Simulation summary

Task: estimate the PBEsol result for Sc6P2As3Sb [C2/m].
Answer: formation energy per atom -1.36 eV per atom

Q: What does r²SCAN+rVV10 give for Ti5As2 [Pnma]?
A: The formation energy per atom is -0.77 eV per atom.

Task: estimate the r²SCAN+U result for La2NiMnO6 (lanthanum nickel manganese oxide) [P-62c].
Answer: formation energy per atom -2.78 eV per atom

Task: estimate the r2SCAN result for Ca3Zr4As3 [Cmcm].
Answer: formation energy per atom -0.96 eV per atom

Task: estimate the PBEsol result for In3GaN2Sb2 [Cm].
Answer: formation energy per atom 0.13 eV per atom

Task: estimate the r2SCAN result for TaFe4Al3 [P4/mmm].
Answer: formation energy per atom -0.19 eV per atom

Task: estimate the r²SCAN+rVV10 result for Sc2Ag3Sb3 [Cmcm].
Answer: formation energy per atom -0.54 eV per atom

Task: estimate the r2SCAN result for Sr2CrPaS6 [P2_1/c].
Answer: formation energy per atom -1.88 eV per atom